First-principles data

| compound | space group | method | average atomic basin volume of copper from Bader analysis [Å³] | average atomic basin volume of palladium from Bader analysis [Å³] | average atomic basin volume of iridium from Bader analysis [Å³] | average atomic basin volume of sulfur from Bader analysis [Å³] |
|---|---|---|---|---|---|---|
| CuPdIrS4 | Imma | r2SCAN | 14.3 | 13.9 | 15.2 | 19.5 |